Calculated properties

Y2Ge [Cmcm]; r2SCAN; total magnetic moment 0.00 μB/formula unit
neptunium(IV) bromide (NpBr<sub>4</sub>) [I4<sub>1</sub>/amd]; r2SCAN (remark: another spin order may be lower); magnetic moment 3.0 μB/formula unit
VS2I2 [P-1]; r2SCAN+rVV10; total magnetic moment 0.00 μB/formula unit
Ba<sub>2</sub>O(OH)<sub>2</sub> [C2/m]; r2SCAN; total magnetic moment per formula unit 0.00 Bohr magnetons
NbAu<sub>5</sub>Cd [Cm]; r2SCAN; total magnetic moment 0.00 μB per formula unit
Rh<sub>4</sub>Fe [R-3m]; PBEsol (remark: doubtful; another spin order may be lower); net moment 2.60 μB/formula unit
MnRhGe [Pnma]; r2SCAN; magnetic moment per formula unit 3.9 μB
K<sub>2</sub>Co<sub>2</sub>O<sub>5</sub> [C2/m]; r2SCAN+U; total magnetic moment 0.00 μB/formula unit